Simulation summary

When Fd-3m Si(110) on Cc Cu2SiSe3(010) is calculated with r2SCAN+rVV10, the work of separation is 2.16 J/m², the shortest distance across is 2.23 Å and the interface dipole is 0.06 eV.
When orthorhombic Cd1 Mg2 S3 in Fdd2, No. 43 is calculated with HSE06, the net moment is 0.00 μB/atom.
When monoclinic Li₂SO₄·H₂O in P2₁, No. 4 is calculated with r2SCAN (remark: without LO-TO splitting), the top optical phonon is 3645 cm-1.
We ran r2SCAN on a neutral Nb antisite on the W site in orthorhombic Nb2 Si6 W1 in C222, No. 21 (36-atom supercell, referenced to the pure elements) and found that its defect formation energy is -0.85 eV.
When orthorhombic N4 Nb1 Y3 in Cmmm, No. 65 is calculated with r2SCAN, the states at the Fermi level per eV per atom of its element (Y 4d) is 0.19, the states at the Fermi level per eV per atom of its element (Nb 4d) is 0.84 and the states at the Fermi level per eV per atom of its element (N 2p) is 0.10.
We ran r2SCAN on hexagonal ordered W₀.₅Mo₀.₅Rh₃ in P6̄m2, No. 187 and found that its bulk modulus is 305 GPa.
When Sc4Rh2PdIn in R-3m is calculated with r2SCAN, the states at the Fermi level per eV per atom of its element (Sc 3d) is 0.48, the states at the Fermi level per eV per atom of its element (Rh 4d) is 0.45, the states at the Fermi level per eV per atom of its element (Pd 4d) is 0.29, the states at the Fermi level per eV per atom of its element (In 5s) is 0.059 and the states at the Fermi level per eV per atom of its element (In 5p) is 0.48.
We ran r2SCAN on cubic titanium(IV) carbonate in Pa3̄, No. 205 (temperature: 300) and found that its lattice thermal conductivity in its best direction at 300 K by the Boltzmann equation in r2SCAN is 1.40 W/(m K), its mean lattice thermal conductivity with one isotope of each element at 300 K by the Boltzmann equation in r2SCAN is 1.40 W/(m K), its share of the heat-carrying phonons' scattering that is by four-phonon collisions at 300 K by the Boltzmann equation in r2SCAN is 32.0 %, its free path beyond which half of the heat is carried at 300 K by the Boltzmann equation in r2SCAN is 3.1 nm, its lattice thermal conductivity along a at 300 K by the Boltzmann equation in r2SCAN is 1.40 W/(m K) and its lattice thermal conductivity along b at 300 K by the Boltzmann equation in r2SCAN is 1.40 W/(m K).